DFT results

rhombohedral ruthenium trioxide (RuO$_3$) (No. 167), double counting: following, bands: r2scan, kelvin: 600
functional: r2SCAN+DMFT at 600 K, paramagnetic
paramagnet's gap by DMFT: 0.0 eV
mass enhancement by DMFT: 1.23
electronic heat capacity coefficient γ by DMFT, per formula unit: 8.8 mJ/(mol K²)
largest instantaneous local moment along one axis by DMFT: 1.70 μB

SnSe monolayer contacted by TaN(110)
functional: r2SCAN+rVV10
remark: the sheet didn't stay whole
unrelaxed work of separation: 3.795 J/m²